Calculated properties

compound	symmetry	method	volume of the unit cell (hexagonal axes) [Å³]	number of atoms in the cell
Ba3 P4 Y2	R32, No. 155	r2SCAN	6218	189